r²SCAN+U+rVV10 gives KMnI3 in Pnma a largest altermagnetic splitting between spin-up and spin-down bands of 0.12 eV, an average altermagnetic spin splitting of 0.012 eV and an E(lowest non-altermagnetic order) − E(lowest altermagnetic order) of 2.2 meV per magnetic atom.
r²SCAN+U gives NiRhVO5 in C2/c a largest altermagnetic splitting between spin-up and spin-down bands of 0.29 eV, an average altermagnetic spin splitting of 0.050 eV and an E(lowest non-altermagnetic order) − E(lowest altermagnetic order) of 1.2 meV per magnetic atom.
r²SCAN+U gives LaCrO3 in R-3c a largest altermagnetic splitting between spin-up and spin-down bands of 0.14 eV.
r²SCAN+U predicts that NiFeVO5 in C2/c has a largest altermagnetic splitting between spin-up and spin-down bands of 0.35 eV, an average altermagnetic spin splitting of 0.076 eV and an E(lowest non-altermagnetic order) − E(lowest altermagnetic order) of 22.3 meV per magnetic atom.
r²SCAN+U predicts that LiFe3O2F6 in P-42_1m has a largest altermagnetic splitting between spin-up and spin-down bands of 0.32 eV, an average altermagnetic spin splitting of 0.081 eV and an E(lowest non-altermagnetic order) − E(lowest altermagnetic order) of 13.7 meV per magnetic atom.
r²SCAN+rVV10 predicts that Mn(SeH)2 in Fdd2 has a largest altermagnetic splitting between spin-up and spin-down bands of 0.12 eV, an average altermagnetic spin splitting of 0.029 eV and an E(lowest non-altermagnetic order) − E(lowest altermagnetic order) of 36.2 meV per magnetic atom.
r²SCAN+U+rVV10 predicts that FeBr2 in Pnnm has a largest altermagnetic splitting between spin-up and spin-down bands of 0.43 eV, an average altermagnetic spin splitting of 0.056 eV and an E(lowest non-altermagnetic order) − E(lowest altermagnetic order) of 13.2 meV per magnetic atom.
r2SCAN predicts that Ni2TiO4 in Cmmm has a largest altermagnetic splitting between spin-up and spin-down bands of 0.30 eV, an average altermagnetic spin splitting of 0.051 eV and an E(lowest non-altermagnetic order) − E(lowest altermagnetic order) of 0.0 meV per magnetic atom.
r²SCAN+U gives NiFeF5 in C2 a largest altermagnetic splitting between spin-up and spin-down bands of 0.17 eV, an average altermagnetic spin splitting of 0.027 eV and an E(lowest non-altermagnetic order) − E(lowest altermagnetic order) of 6.9 meV per magnetic atom.
r²SCAN+U predicts that CaMn2O4 in I41/amd has a largest altermagnetic splitting between spin-up and spin-down bands of 0.44 eV and an average altermagnetic spin splitting of 0.129 eV.
r²SCAN+U predicts that CoIBr in I212121 has a largest altermagnetic splitting between spin-up and spin-down bands of 0.49 eV, an average altermagnetic spin splitting of 0.075 eV and an E(lowest non-altermagnetic order) − E(lowest altermagnetic order) of 6.0 meV per magnetic atom.
r²SCAN+U predicts that Co2O(PO4) in C2/c has a largest altermagnetic splitting between spin-up and spin-down bands of 0.47 eV, an average altermagnetic spin splitting of 0.082 eV and an E(lowest non-altermagnetic order) − E(lowest altermagnetic order) of 32.9 meV per magnetic atom.
r²SCAN+U predicts that FeCO3 in C2/c has a largest altermagnetic splitting between spin-up and spin-down bands of 0.11 eV, an average altermagnetic spin splitting of 0.025 eV and an E(lowest non-altermagnetic order) − E(lowest altermagnetic order) of 2.0 meV per magnetic atom.
r2SCAN gives orthorhombic perovskite NaOsO3 a largest altermagnetic splitting between spin-up and spin-down bands of 0.18 eV, an average altermagnetic spin splitting of 0.030 eV and an E(lowest non-altermagnetic order) − E(lowest altermagnetic order) of 64.2 meV per magnetic atom.
r²SCAN+U predicts that MnTiO3-II has a largest altermagnetic splitting between spin-up and spin-down bands of 0.08 eV and an E(lowest non-altermagnetic order) − E(lowest altermagnetic order) of 1.1 meV per magnetic atom.
r2SCAN gives Cd2MnOsO6 in P21/m a largest altermagnetic splitting between spin-up and spin-down bands of 0.16 eV, an average altermagnetic spin splitting of 0.026 eV and an E(lowest non-altermagnetic order) − E(lowest altermagnetic order) of 2.1 meV per magnetic atom.
r²SCAN+U gives LiV4OF7 in P4mm a largest altermagnetic splitting between spin-up and spin-down bands of 0.63 eV, an average altermagnetic spin splitting of 0.185 eV and an E(lowest non-altermagnetic order) − E(lowest altermagnetic order) of 4.4 meV per magnetic atom.